First-principles data

SrB6O10 (space group Cm); r2SCAN+rVV10; magnetization M 0.00 μ_B/atom
PbSe₃Zr (space group Pnma); r2SCAN; magnetization M 0.00 μ_B/atom
MgN₂O₃Ta₂ (space group Cmcm); r2SCAN; magnetization M 0.00 μ_B/atom
BeCl₄Li₂ (space group Pmn2₁); r2SCAN; magnetization M 0.00 μ_B/atom
AuNb₆Pd (space group Pm3̄); r2SCAN+rVV10; magnetization M 0.00 μ_B/atom
CaPtSr (space group F4̄3m); PBE; magnetization M 0.00 μ_B/atom
HgLi₂Zn (space group F4̄3m); r2SCAN+rVV10; magnetization M 0.00 μ_B/atom
Ge2PoO6 (space group P-31m); HSE06; magnetization M 0.00 μ_B/atom